{"compound": "CdLi6I8", "space_group": "Fm-3m, #225", "method": "r2SCAN+rVV10", "CBM effective mass [mₑ]": 0.38}
{"compound": "SnGaAgO4", "space_group": "I-4, #82", "method": "HSE06", "CBM effective mass [mₑ]": 0.34}
{"compound": "MnCu2F8", "space_group": "I-42m, #121", "method": "r2SCAN+U", "CBM effective mass [mₑ]": 9.90}
{"compound": "Ti2Se3", "space_group": "R-3, #148", "method": "HSE06", "CBM effective mass [mₑ]": 1.00}
{"compound": "PaLaN2Se", "space_group": "I4mm, #107", "method": "r2SCAN", "CBM effective mass [mₑ]": 1.70}
{"compound": "BaNbO16I5", "space_group": "Cc, #9", "method": "r2SCAN", "CBM effective mass [mₑ]": 5.00}
{"compound": "TiP2S6", "space_group": "R3, #146", "method": "r2SCAN+rVV10", "CBM effective mass [mₑ]": 3.10}
{"compound": "TiLu2O5", "space_group": "C2/c, #15", "method": "r2SCAN", "CBM effective mass [mₑ]": 4.40}
{"compound": "C12H40As2Mn3N8S8", "space_group": "P-1, #2", "method": "r2SCAN+rVV10", "CBM effective mass [mₑ]": 1.40}
{"compound": "alpha-SnSe", "space_group": "Pnma", "system": "+1.2% shear strain between [100] and [010]", "method": "LDA", "remark": "doubtful", "CBM effective mass [mₑ]": 0.10}
{"compound": "Ag2CaSiTe4", "space_group": "I-42m, #121", "method": "r2SCAN+rVV10", "CBM effective mass [mₑ]": 0.92}
{"compound": "AlSe", "space_group": "P63mc", "method": "r2SCAN+rVV10", "CBM effective mass [mₑ]": 0.53}
{"compound": "C14H17N5", "space_group": "P-1, #2", "method": "r2SCAN+rVV10", "CBM effective mass [mₑ]": 2.10}
{"compound": "ZnCdCs2Cl6", "space_group": "Fm-3m, #225", "method": "r2SCAN+rVV10", "CBM effective mass [mₑ]": 0.27}
{"compound": "Zr2ON2", "space_group": "P1, #1", "method": "r2SCAN", "CBM effective mass [mₑ]": 0.71}
{"compound": "U2LaO7", "space_group": "P2_1/m, #11", "method": "r2SCAN+U", "CBM effective mass [mₑ]": 5.10}
{"compound": "FrAlN4H8", "space_group": "P4/n, #85", "method": "r2SCAN+rVV10", "CBM effective mass [mₑ]": 0.37}
{"compound": "FePO4", "space_group": "P6_3mc, #186", "method": "r2SCAN+U", "CBM effective mass [mₑ]": 5.90}
{"compound": "Na3Sr3AlAs4", "space_group": "P63mc", "method": "r2SCAN+rVV10", "CBM effective mass [mₑ]": 0.26}
{"compound": "bcc Ar", "method": "TASK", "CBM effective mass [mₑ]": 0.62, "experiment": "Ar (solid, Fm-3m): electron mass = 0.5 m_e (from Wannier series of Xe impurity, impurity exciton spectra)"}
{"compound": "AuCsO2", "space_group": "C2/m, #12", "method": "PBEsol+D3(BJ)", "remark": "doubtful: it relaxed to a cell whose proportions differ from the given one's by over 8%", "CBM effective mass [mₑ]": 1.12}
{"compound": "ZnLi6O4", "space_group": "P4_2/nmc, #137", "method": "r2SCAN", "CBM effective mass [mₑ]": 0.62}
{"compound": "NaScS2O8", "space_group": "P-3m1", "method": "PBEsol", "remark": "doubtful", "CBM effective mass [mₑ]": 1.18}
{"compound": "C4H12AgNSe5", "space_group": "Cc, #9", "method": "r2SCAN+rVV10", "CBM effective mass [mₑ]": 1.40}
{"compound": "Au2K2ICl3", "space_group": "Cm, #8", "method": "PBEsol", "CBM effective mass [mₑ]": 0.48}
{"compound": "Th3P4-type Ti3N4", "space_group": "I-43d, #220", "method": "r2SCAN", "CBM effective mass [mₑ]": 0.44}
{"compound": "BiTeO4F", "space_group": "C2/m", "method": "r2SCAN", "CBM effective mass [mₑ]": 0.84}
{"compound": "SiO2", "space_group": "P6_222, #180", "system": "+1.6% uniaxial strain parallel to [0001]", "method": "r2SCAN", "CBM effective mass [mₑ]": 0.52, "experiment": "SiO2 (amorphous): electron mass = 0.5 m_e (film, tunnelling effective mass, thermally grown thin oxide, Fowler-Nordheim tunnelling)"}
{"compound": "HfCs2ClBr5", "space_group": "I4mm, #107", "method": "PBEsol", "remark": "doubtful", "CBM effective mass [mₑ]": 1.37}
{"compound": "TiNaI4", "space_group": "P2/m, #10", "method": "r2SCAN+U+rVV10", "CBM effective mass [mₑ]": 10.00}
{"compound": "C2H3CuO2", "space_group": "P2_1/m, #11", "method": "r2SCAN+rVV10", "CBM effective mass [mₑ]": 1.20}
{"compound": "Ti3Bi3LaO12", "space_group": "Pc, #7", "method": "r2SCAN", "CBM effective mass [mₑ]": 0.96}